Hf1 O8 Zr3 in R-3m was studied in SevenNet-0 (machine-learned potential), where its volume of the unit cell (hexagonal axes) equals 405.2 Å³ and its number of formula units Z equals 3. Within DFT-PBE, As1 Co2 Pd3 in C2/m is found to have a volume of the unit cell of 336.7 Å³ and a number of atoms in the cell of 24. Within DFT-r2SCAN, Zn3InPTe3 in R3m is found to have a volume of the unit cell (hexagonal axes, Z = 3) of 667.4 Å³ and a volume per atom of 27.81 Å³. Ca2 Ga1 Ge1 P1 in P21/m was studied in r2SCAN+rVV10, where its volume of the unit cell equals 245.9 Å³, its number of atoms in the cell equals 10 and its volume per atom equals 24.59 Å³. Within DFT-PBEsol, Al3 As3 In2 P2 in Imm2 is found to have a volume of the unit cell of 476.8 Å³, a number of formula units Z of 2 and a volume per atom of 23.84 Å³. Within DFT-r2SCAN, Ga1 Nb1 Ni2 in P63/mmc is found to have a volume of the unit cell (Z = 2) of 107.0 Å³ and a volume per atom of 13.37 Å³. As3 Cd4 Na4 P1 in P-43m was studied in DFT-PBEsol, where its volume of the unit cell (12 atoms) equals 270.1 Å³. Li2ZnSnSe4 in Pc was studied in revPBE, where its volume of the unit cell equals 424.8 Å³ and its number of atoms in the cell equals 16. Fe2AlO2(BO3) in Pbam was studied in r2SCAN+U, where its volume of the unit cell (Z = 4) equals 340.6 Å³ and its volume per atom equals 9.460 Å³. Ag3 Te4 V1 in P-43m was studied in DFT-PBEsol, where its volume of the unit cell (Z = 1) equals 246.4 Å³ and its volume per atom equals 30.80 Å³. Ag2 Ba2 S2 Se1 in C2/m was studied in N12, where its volume of the unit cell equals 392.5 Å³ and its number of formula units Z equals 2. Within WC, B2 CoFe in Pm-3m is found to have a volume of the unit cell of 22.18 Å³ and a number of formula units Z of 1. Within vdW-DF3-opt1, As4 Mg1 Pb2 Zn1 in I-4 is found to have a volume of the unit cell of 446.3 Å³, a number of formula units Z of 2 and a volume per atom of 27.90 Å³. Within DFT-PBEsol, Al3 Cu4 Ru3 in Pm is found to have a volume of the unit cell (10 atoms) of 127.8 Å³ and a volume per atom of 12.78 Å³. Ca1 Cu2 La2 Zn4 in Cmmm was studied in DFT-PBEsol, where its volume of the unit cell (18 atoms) equals 376.0 Å³. Within PET-OMAD-S (machine-learned potential), Al2 Bi1 Sb1 in R3m is found to have a volume of the unit cell (hexagonal axes) of 365.7 Å³, a number of formula units Z of 3 and a volume per atom of 30.47 Å³.